Q: What does a dielectric-dependent hybrid with spin–orbit coupling give for BaZr0.25Sn0.75O3/BiScO3 on PrScO3(001) (remark: this method failed a lab check: barrier for electrons)?
A: The conduction-band edge of BiScO3 above that of BaZr0.25Sn0.75O3 is -0.224 eV.

Task: estimate the r2SCAN meta-GGA result for Sc4Pt2Zn in R-3m.
Answer: modulus of elasticity in shear 37.0 GPa, elastic modulus (E) 99.6 GPa, Poisson ratio 0.35, density 7.67 g/cm³, incompressibility K 107 GPa and universal anisotropy index A^U 0.26

Q: What does r2SCAN meta-GGA give for Sc2NiIr in P4/mmm?
A: The small-sphere absorption in water over the 400–700 nm range is 21 μm²/μm³ and the small-sphere absorption in water over the 700–1350 nm range is 5.7 μm²/μm³.

Task: estimate the r²SCAN+U result for CuRuF7 in Imma.
Answer: net magnetic moment μ 0.00 μ_B/atom

Task: estimate the r2SCAN meta-GGA result for MnNb3Se6 (10-10) in P6_322 (a half-occupied layer of Nb2Se4 termination above MnNb2Se4).
Answer: local magnetic moment of the topmost Mn atoms 4.04 Bohr magnetons

Task: estimate the r²SCAN+rVV10 and r²SCAN result for Pt2SnSe6 in C2/m.
Answer: Froehlich coupling parameter of the electron polaron 0.249, e⁻ polaron binding energy 4.9 meV, e⁻ polaron eff. mass 0.44 m0, hole–LO-phonon Fröhlich coupling αh 0.381, binding energy E_pol of a hole polaron 7.7 meV and polaron mass for holes 0.62 m0

Q: What does MACE-MPA-0 (machine-learned potential) give for BaSiP2O8 in C2/m (under biaxial strain of -1.6% in the (001) plane)?
A: The E(ε) − E(0) is 5.385 meV atom⁻¹ and the average in-plane normal stress (+ tensile, − compressive) is -4.231 GPa.

Task: estimate the r2SCAN meta-GGA result for Ca3AgSn2 in Pnma.
Answer: E_f -0.63 eV atom⁻¹